trigonal CdBi$_4$Te$_7$ (#164); revPBE; calculated smallest direct gap 0.372 eV
YTcSi (P4/nmm); PBEsol; crystal density 6.14 g/cm³; density of states at the Fermi energy 0.73 per eV per atom
γ-TiAl, m/n superlattice, m = 1, n = 1; PBE; c-axis resistivity–mean free path product 10.34 10⁻¹⁶ Ω m²
orthorhombic AuScF$_6$ (#63); r2SCAN+rVV10; crystal density 4.81 g/cm³; decomposition energy (negative if stable) 44 meV atom⁻¹; atomisation energy per atom 4.34 eV atom⁻¹
orthorhombic RbCaI$_3$ (#62); r2SCAN; heavier-to-lighter carrier mean effective mass ratio 3.67; mean effective mass m* of the heavier charge carrier 4.91 m_0
Ta4MnNi (I422), no spin; r2SCAN; bulk modulus B 225 GPa
K3BP2 (R-3c); PBE; crystal density 1.68 g/cm³; decomposition energy (negative if stable) 9 meV atom⁻¹; atomisation energy per atom 3.04 eV atom⁻¹; vs lab value: K3BP2 (monoclinic): density 1.802 g/cm³ (single crystal, X-ray density)
cubic ZrOsSb (#216); anisotropic Eliashberg theory in PBEsol; T$_c$ (aniso. Eliashberg) 5.5 K